Simulation summary

[HSE06 hybrid DFT] Cd2TeSe (space group R3m, rhombohedral), temperature: 300: phonon thermal conductivity along c at 300 K from Boltzmann transport calculations with the HSE06 hybrid functional = 5.08 W/(m·K)
[HSE06 hybrid DFT] MgZnTe2 (magnesium zinc telluride) (space group P-4m2, tetragonal), temperature: 300: phonon thermal conductivity along c at 300 K from Boltzmann transport calculations with the HSE06 hybrid functional = 10.64 W/(m·K)
[HSE06 hybrid DFT] BaCu2O4 (barium copper oxide) (space group Cmmm, orthorhombic), temperature: 300: phonon thermal conductivity along c at 300 K from Boltzmann transport calculations with the HSE06 hybrid functional = 5.09 W/(m·K)